Crystal; Space group; Functional; Result
MgCdHgS3; P3m1; DFT (PBEsol); "density 4.947 g/cm3; nearest-neighbor distance averaged over all atoms 2.491 angstrom; unit-cell parameter a 4.104 angstrom; lattice parameter c 9.975 angstrom; mean Hg-site bond distance (CN = 4) 2.540 angstrom"
Mn2YH4; I41/a, no. 88; r2SCAN meta-GGA; "density 4.92 g/cm3; cohesive energy per atom 3.13 eV per atom; total density of states (TDOS) at EF 0.26 per eV per atom"
full-Heusler Pd2MgSb; -; r2SCAN meta-GGA; "density 8.72 g/cm3; cohesive energy per atom 3.71 eV per atom; total density of states (TDOS) at EF 0.30 per eV per atom"
HfBr2F; C2/m; r2SCAN+rVV10; "density 6.00 g/cm3; energy above the convex hull of competing phases 22 meV per atom; cohesive energy per atom 4.90 eV per atom"